compound  space group  system  theory  remark  highest zone-center phonon [cm-1]
Sr2Cu2HfSe5  C2/m, no. 12  -  GGA-PBEsol  without LO-TO splitting  215
Ba3SrTa2O9  P-3m1, no. 164  -  r2SCAN+D3(BJ)-ATM  without LO-TO splitting  844
AgHS  Aem2  -1.5% biaxial strain in the (100) plane  LDA  doubtful: it relaxed to a cell whose proportions differ from the given one's by over 8%; without LO-TO splitting  2106
Sr6HoSc(BO3)6  R-3, no. 148  -  r²SCAN  without LO-TO splitting  1320
La3Al5S12  Ia-3d, no. 230  -  r²SCAN  without LO-TO splitting  492
ordered GaP0.5Sb0.5  R3m, no. 160  at the lattice parameters of In2PSb  GGA-PBEsol  without LO-TO splitting  276
TlCdRhBr6  P312  on the lattice of TlCdRhCl6  GGA-PBEsol  without LO-TO splitting  264
ordered W0.75Mo0.25O3  Pmm2, no. 25  -  SevenNet-l3i5 (machine-learned potential)  without LO-TO splitting  977
Sc2CH2  P-3m1, no. 164  under biaxial strain of +1% in the (0001) plane, other dimensions fixed  HSE  without LO-TO splitting  1161
ordered Hf0.5Ti0.5S2  C2/m, no. 12  -  r2SCAN+rVV10  without LO-TO splitting  353
Sr6N2Te3  I4/mmm, no. 139  -  r2SCAN+rVV10  without LO-TO splitting  470
Ba2Pt3O8  C2/m, no. 12  -  r²SCAN  without LO-TO splitting  644
CoMnSe2  P-4m2, no. 115  -  r2SCAN+rVV10  without LO-TO splitting  256
Cd6SSe2Te3  Pmm2, no. 25  -  Stillinger-Weber (force field)  without LO-TO splitting  350
LaTiPt2Zn  I-4m2, no. 119  -  SevenNet-l3i5 (machine-learned potential)  without LO-TO splitting  203
Hf2V3Pt  R-3m, no. 166  -  MACE-MPA-0 (machine-learned potential)  without LO-TO splitting  241